First-principles data

Compound & Space group & Functional & Unit cell volume (Z = 2) [Å³] \\
\hline
Ge$_5$Si & I-4m2, tetragonal & CHGNet 0.3.0 (machine-learned potential) & 279.6 \\